Calculated properties

Y2Se3 (yttrium(III) selenide) (R-3m) was studied in r2SCAN+D4, where its unit cell volume (hexagonal axes) equals 430.7 Å³ and its number of formula units Z equals 3.
Within r2SCAN, Ca6Sr2P (Fm-3m) is found to have a cell volume of 1508 Å³ and a number of formula units Z of 4.
RhBO3 (R-3c) was studied in r2SCAN, where its volume of the unit cell (hexagonal axes, Z = 6) equals 270.3 Å³ and its volume per atom equals 9.010 Å³.
Within r2SCAN, Ti2ZrHfO8 (I-4) is found to have a volume of the conventional unit cell (24 atoms) of 256.4 Å³.
CuGeNO (Pmc21) was studied in PBEsol, where its cell volume V equals 105.8 Å³, its number of formula units Z equals 2 and its volume per atom equals 13.22 Å³.
Within SCAN+rVV10, CaSnPbTe3 (Imm2) is found to have a unit cell volume of 394.1 Å³ and a number of formula units Z of 2.
VNbCrO6 (P42nm) was studied in r2SCAN, where its unit cell volume (Z = 2) equals 188.1 Å³.
ZnGeN2 (zinc germanium nitride) (P-6m2) was studied in PBE+D3(BJ), where its cell volume equals 51.83 Å³ and its number of formula units Z equals 1.
Within r2SCAN, ZnCo16Si15 (Fm-3m) is found to have a unit-cell volume (128 atoms) of 1348 Å³.
Within PBE, TiZrH2 (Pm) is found to have a cell volume V of 139.2 Å³ and a number of formula units Z of 3.
Zn2BeMgS4 (R3m) was studied in PBEsol, where its unit-cell volume (hexagonal axes) equals 449.5 Å³ and its number of atoms in the cell equals 24.
Within r2SCAN, AuAgIrLa2 (P4/nmm) is found to have a volume of the unit cell (Z = 2) of 251.9 Å³ and a volume per atom of 25.19 Å³.